DFT results

r2SCAN meta-GGA run on OSc₂Zn (space group R3̄m, no. 166) finished: volume of the conventional unit cell (hexagonal axes) = 182.8 Å³, number of formula units Z = 3
r2SCAN meta-GGA run on Mg3Ir3Ga2 (space group R3m) finished: volume of the conventional unit cell (hexagonal axes) = 355.0 Å³, number of atoms in the cell = 24, volume per atom = 14.79 Å³
r2SCAN meta-GGA run on Si₄Sr₃ (space group Immm, no. 71) finished: volume of the conventional unit cell = 356.6 Å³, number of atoms in the cell = 14
SevenNet-0 (machine-learned potential) run on tetragonal silver indium selenide finished: volume of the conventional unit cell = 465.5 Å³, number of atoms in the cell = 16
DFT (PBEsol) run on FeMn₃Pd₃ (space group P1, no. 1) finished: volume of the conventional unit cell = 92.06 Å³, number of atoms in the cell = 7, volume per atom = 13.15 Å³
MACE-MPA-0+D3(BJ) (machine-learned potential) run on HfN₄Si₂ (space group Imma, no. 74) finished: volume of the conventional unit cell (Z = 4) = 279.3 Å³, volume per atom = 9.976 Å³
HSE06 hybrid DFT run on GeHf₂O₆ (space group C2/c, no. 15) finished: volume of the conventional unit cell (Z = 4) = 390.2 Å³
r2SCAN meta-GGA run on CaGe₂Mg₂ (space group I4/mmm, no. 139) finished: volume of the conventional unit cell = 221.4 Å³, number of atoms in the cell = 10
r2SCAN meta-GGA run on AgIn₂Mg (space group I4/mmm, no. 139) finished: volume of the conventional unit cell (16 atoms) = 345.3 Å³
AM05 run on B2 AlIr (space group Pm3̄m, no. 221) finished: volume of the conventional unit cell = 26.60 Å³, number of formula units Z = 1
PET-OMAD-S (machine-learned potential) run on Bi2O2Te (space group Fmmm) finished: volume of the conventional unit cell (Z = 4) = 396.7 Å³, volume per atom = 19.84 Å³
HSE06 hybrid DFT run on AlGa₃N₂P₂ (space group P3m1, no. 156) finished: volume of the conventional unit cell = 124.9 Å³, number of formula units Z = 1